Computed values

Formula & Space group & Case & Method & Remark & Result \\
\hline
Al8CoZn3O16 & P-4m2 & - & r2SCAN+U & without LO-TO splitting & highest phonon wavenumber at q = 0 (without LO–TO splitting) 783 cm⁻¹ \\
AgMg2InSe4 & I-42m & Mg on Ag's site, in the growth that favours it most & r2SCAN+rVV10 with HSE06 band edges & - & formation energy at the VBM for charge state +1 -1.08 eV; formation energy at the VBM for charge state 0 1.09 eV \\
Na3NiCr2S6 & C2/m & - & DFT (r2SCAN) & - & ΔE to next VB (same spin) 0.22 eV \\
IrRbCl6 & R-3m & - & r2SCAN+rVV10 & - & m_n* parallel to the (001) plane 5.3 mₑ; electron effective mass along [001] 13 mₑ \\
Co2BiAgF8 & Cmmm & - & r2SCAN+U & - & ΔE to next VB (same spin) 0.00 eV \\
CoGeN2 & P6_3/mmc & - & PBEsol+DMFT & - & maximum dynamically screened moment of a d shell in the paramagnetic state 0.189 Bohr magnetons; maximum instantaneous local moment of a d shell 1.400 Bohr magnetons; m*/m_band 1.242 \\
huntite-type cerium scandium borate & - & - & r2SCAN+U and HSE06 & signs depend on the cell's orientation & piezoelectric constant e11 -0.87 C/m²; piezoelectric constant e14 0.40 C/m² \\
SrV2F12 & P-4m2 & electrons & HSE06 with spin–orbit coupling & The electrons are so heavy that they may hop rather than move in bands, which the calculation assumes & maximum S²σ/τ at 300 K 8.5 ×10¹⁰ W/(m K² s); maximum S²σ/τ at 600 K 10 ×10¹⁰ W/(m K² s); maximum S²σ/τ at 900 K 8.9 ×10¹⁰ W/(m K² s) \\
CuNb4Sc & P4/mmm & - & vdW-DF2 & - & density of electronic states g(E) within roughly 0.2 eV on either side of the Fermi level 1.083 states/eV per atom \\
RuAgBa2O6 & Pmmn & - & DFT (r2SCAN) & - & Ru–O nearest-neighbor distance 1.90 Å; Ag–O nearest-neighbor distance 2.18 Å; Ba–O nearest-neighbor distance 2.73 Å \\
GaNiSc2Ge5 & Amm2 & - & DFT (r2SCAN) & - & modulus of elasticity in shear 57 GPa; Young's modulus 142 GPa \\
ZnCd4S5 & R3m & - & DFT (r2SCAN) & signs depend on the cell's orientation & piezoelectric constant e15 -0.17 C/m²; piezoelectric constant e22 -0.18 C/m²; piezoelectric constant e31 -0.16 C/m²; piezoelectric constant e33 0.29 C/m² \\
Li3CuO2F2 & C2/m & - & r2SCAN+rVV10 & - & atomic volume 8.5 Å^3/atom \\
Mn2K3F7 & I4/mmm & - & r2SCAN+U and HSE06 & - & highest longitudinal-optic (LO) polar mode frequency 496 cm⁻¹ \\
monolayer BiTeI stacked on monolayer MoSe2 & - & - & HSE06 with r2SCAN's spin-orbit shift & - & calculated E_g(MoSe2) 1.79 eV \\
Pr4C2Cl5 & Immm & - & DFT (r2SCAN) & - & plasma frequency along the a axis 3.3 eV; plasma energy ħω_p in the b direction 0.91 eV; c-axis plasma frequency 0.37 eV \\
CdBiS2Br & C2/m & at a temperature of 300 K & DFT (r2SCAN) & - & κ_L ∥ a (within one 100 nm grain) 0.63 W/m-K; lattice thermal conductivity κ_L of an individual 100 nm crystallite along the b axis 1.3 W/m-K; intragrain lattice thermal conductivity along c for a grain size of 100 nm 0.53 W/m-K \\
V4SnO9 & P4/n & - & r2SCAN+U & - & enthalpy of formation -2.27 eV/atom \\
GaN/In0.125Al0.25Ga0.625N heterojunction, strained to In0.125Ga0.875N (0001) & - & - & HSE06 with spin–orbit coupling & - & conduction band offset (In0.125Al0.25Ga0.625N relative to GaN) -0.021 eV; calculated E_g(GaN) 3.040 eV; calculated E_g(In0.125Al0.25Ga0.625N) 3.146 eV \\
Al2NiY & Cmcm & (100) face, Al2NiY-terminated, with Al2NiY beneath & DFT (r2SCAN) & - & displacement of surface yttrium atoms away from the middle of the slab -0.04 Å; displacement of surface nickel atoms away from the middle of the slab -0.07 Å; displacement of surface aluminum atoms away from the middle of the slab 0.01 Å \\
TaInSr2O6 & P2_1/c & strontium-on-indium antisite defect & r2SCAN with HSE06 band edges & further charges may be stable & spectral width of the emission at T = 300 K (e⁻ capture, initial q = 0) 0.76 eV \\
Al6Ag2Sr7F34 & C2/m & - & DFT (r2SCAN) & - & E_above_hull 2 meV atom⁻¹; E_coh 5.25 eV/atom; volumetric mass density 4.32 g/cc \\
InAsS4 & I-4 & lattice fixed to that of InPS4 & DD-r2SCANH & - & calculated minimum direct band gap 3.762 eV \\
monoclinic zirconia & - & hydrogen interstitial, under the most favorable growth conditions for the defect & r2SCAN with HSE06 band edges & - & formation energy at the VBM for charge state +1 -1.91 eV; formation energy at the VBM for charge state -1 5.90 eV \\
Ni2CoSc3 & Cmmm & - & DFT (r2SCAN) & - & site-resolved magnetic moment (Co) 1.36 Bohr magnetons \\
Ga2InTe3 & C2/m & substitutional bromine on the tellurium site, 4i, frac. coords. 0.47 0 0.68, growth conditions minimizing the defect's E_form & r2SCAN+rVV10 with HSE06 band edges & - & ΔH_f (E_F = E_VBM + E_g/2) 0.75 eV \\
Ag2Cr2O7 (silver dichromate) & P-1 & - & GW (G₀W₀@r2SCAN) & - & calculated minimum direct band gap 2.50 eV; quasiparticle residue at the top of the valence band 0.68; quasiparticle renormalization factor Z at the CBM 0.68; calculated band gap with SOC 2.43 eV; calculated direct band gap with SOC 2.48 eV \\
AuNa2Sb & Cmcm & - & r2SCAN and r2SCAN+rVV10 & - & electronic dielectric constant 13.9; ionic dielectric constant ε_ion 6.85; refractive index n 3.73; n_max − n_min 1.899; reflectivity below the band gap 0.333; α_el 19.5 Å³ per formula unit \\
Pb2SiO4 (lead orthosilicate) & P-1 & - & DFT (r2SCAN) & - & 24 component of the elastic stiffness tensor in Voigt notation 2.9 GPa; 25 component of the elastic stiffness tensor in Voigt notation -3.0 GPa; 26 component of the elastic stiffness tensor in Voigt notation -1.5 GPa; 34 component of the elastic stiffness tensor in Voigt notation -5.0 GPa; 35 component of the elastic stiffness tensor in Voigt notation -10.7 GPa; 36 component of the elastic stiffness tensor in Voigt notation -8.6 GPa \\
AgAl2O7B2 & C2 & - & DFT (r2SCAN) & - & net magnetization 0.076 T \\
InZnTiZr & P4mm & - & DFT (r2SCAN) & - & Drude plasma frequency 3.64 eV; Fermi-surface rms average of v_F 4.14 ×10⁵ m/s; figure of merit ρ_0λ 16.8 ×10⁻¹⁶ Ω m²; plasma frequency along the direction where it is lowest 2.46 eV; Drude plasma energy (maximum over directions) 4.10 eV; product of bulk resistivity and mean free path (ρ_0λ) along the optimal axis 13.6 ×10⁻¹⁶ Ω m² \\
MgZn4O5 & P3m1 & - & a photodiode's simulation (drift-diffusion, with HSE06's gap and AMSET on r2SCAN's bands) & - & photodetector bandwidth 8.46 GHz; η × f_3dB 8.46 GHz; J_sat 386.7 A/cm²; photodiode quantum efficiency (QE) at 355 nm 100 % \\